DFT (r2SCAN) gives LiRaYO<sub>3</sub> (Cmcm) an electric field gradient V<sub>zz</sub> at Li of -0.112 ×10²¹ V/m², an electric field gradient asymmetry η at the lithium nucleus of 0.25, a magnitude of the Li quadrupole coupling constant of 0.108 MHz, a highest NQR transition frequency for Li of 0.055 MHz, an electric field gradient V<sub>zz</sub> at Ra of 24.7 ×10²¹ V/m² and an electric field gradient asymmetry η at the radium nucleus of 0.35.
DFT (LDA) predicts that Cs<sub>3</sub>NaNb<sub>4</sub>O<sub>12</sub> (Im-3m) has a computed band-gap energy of 1.27 eV.